Simulation summary

Task: estimate the r2SCAN meta-GGA result for bcc copper.
Answer: unit cell volume (2 atoms) 23.01 Å³

Q: What does r2SCAN+rVV10 give for Hg4In5Te (space group R-3m)?
A: The unit cell volume (hexagonal axes) is 806.1 Å³ and the number of atoms in the cell is 30.

Task: estimate the r2SCAN meta-GGA result for tetragonal Pd6FeTm (space group P4/mmm).
Answer: unit cell volume (Z = 1) 124.2 Å³

Task: estimate the r2SCAN-L result for HfFeAuSi2 (space group I-4m2).
Answer: unit cell volume (10 atoms) 150.0 Å³

Q: What does r2SCAN meta-GGA give for Pd8CuSi2 (space group Immm)?
A: The unit cell volume (22 atoms) is 314.6 Å³ and the volume per atom is 14.30 Å³.

Task: estimate the AM05 result for CuCAsS (space group R3m).
Answer: unit cell volume (hexagonal axes) 242.7 Å³ and number of formula units Z 3

Task: estimate the MACE-MPA-0 (machine-learned potential) result for GeSi5 (space group Imm2).
Answer: unit cell volume (Z = 2) 250.6 Å³

Task: estimate the PET-OMat-S (machine-learned potential) result for BaSrSb2H2 (space group P1).
Answer: unit cell volume 167.3 Å³ and number of formula units Z 1

Q: What does HSE06 hybrid DFT give for YMn3Al2Ga2O12 (space group C2/m) (remark: not the ground state)?
A: The unit cell volume is 381.6 Å³ and the number of formula units Z is 2.

Task: estimate the CHGNet 0.3.0 (machine-learned potential) result for Cu3Au-type Cu3Pd.
Answer: unit cell volume 51.18 Å³ and number of formula units Z 1

Q: What does GGA-PBE give for orthorhombic CrWGe2Si2 (space group Amm2)?
A: The unit cell volume is 166.4 Å³ and the number of formula units Z is 2.

Q: What does RPBE+D3 give for gallium(III) nitride?
A: The unit cell volume (4 atoms) is 48.36 Å³.

Q: What does r2SCAN meta-GGA give for tetragonal TiHf4N4 (space group I4/m)?
A: The unit cell volume is 223.9 Å³ and the number of formula units Z is 2.

Q: What does r2SCAN meta-GGA give for tetragonal BiCa2 (space group I4/mmm)?
A: The unit cell volume (12 atoms) is 397.2 Å³.

Task: estimate the rev-vdW-DF2 result for monazite-type strontium chromate.
Answer: unit cell volume (24 atoms) 344.2 Å³ and volume per atom 14.34 Å³

Q: What does DFT-LDA give for In2SbBi (space group P-4m2)?
A: The unit cell volume is 140.8 Å³ and the number of atoms in the cell is 4.

Q: What does GGA-PBE give for orthorhombic MoTa2Se8 (space group Cmmm)?
A: The unit cell volume is 657.9 Å³ and the number of atoms in the cell is 22.

Q: What does GGA-PBEsol give for wurtzite zinc telluride?
A: The unit cell volume is 111.8 Å³, the number of atoms in the cell is 4 and the volume per atom is 27.95 Å³.

Task: estimate the N12 result for stannite CdCu2SiTe4 (space group I-42m).
Answer: unit cell volume 440.5 Å³, number of atoms in the cell 16 and volume per atom 27.53 Å³

Q: What does r2SCAN+rVV10 give for hexagonal CoTa3Hf3Te2 (space group P-62m)?
A: The unit cell volume is 169.5 Å³ and the number of atoms in the cell is 9.

Task: estimate the GGA-PBEsol result for orthorhombic SnNbS3Se (space group Ima2).
Answer: unit cell volume 563.2 Å³ and number of atoms in the cell 24

Q: What does r2SCAN meta-GGA give for hexagonal beryllium (space group P6_3/mmc)?
A: The unit cell volume is 15.80 Å³, the number of atoms in the cell is 2 and the volume per atom is 7.900 Å³.

Q: What does r2SCAN+rVV10 give for AgHg2BSe4 (space group I-4)?
A: The unit cell volume (Z = 2) is 379.7 Å³.

Task: estimate the r2SCAN meta-GGA result for orthorhombic Co6TiTa (space group Pmm2) (remark: doubtful).
Answer: unit cell volume (Z = 1) 96.55 Å³ and volume per atom 12.07 Å³

Task: estimate the r2SCAN+rVV10 result for tetragonal BeCdSe2 (space group I-42d).
Answer: unit cell volume (16 atoms) 350.4 Å³

Q: What does GGA-PBEsol give for trigonal Co2Pd5SiGe3 (space group P3m1)?
A: The unit cell volume (Z = 1) is 157.6 Å³.

Task: estimate the r2SCAN+rVV10 result for K2MgSnS4 (space group I-42m).
Answer: unit cell volume (16 atoms) 389.9 Å³

Q: What does r2SCAN meta-GGA give for orthorhombic NiMoTi3 (space group Cmcm)?
A: The unit cell volume (20 atoms) is 297.4 Å³ and the volume per atom is 14.87 Å³.

Q: What does DFT-LDA give for hexagonal ZnCuHf (space group P-6m2)?
A: The unit cell volume (Z = 1) is 44.07 Å³.

Task: estimate the r2SCAN meta-GGA result for monoclinic cadmium pyrotantalate (space group C2/m).
Answer: unit cell volume 343.1 Å³ and number of formula units Z 2

Q: What does rev-vdW-DF2 give for tetragonal Ti2PbGeO6 (space group P4mm)?
A: The unit cell volume (10 atoms) is 130.2 Å³.

Q: What does PET-OMAD-S (machine-learned potential) give for Sc4PtAg3 (space group P4/mmm)?
A: The unit cell volume (8 atoms) is 150.2 Å³ and the volume per atom is 18.77 Å³.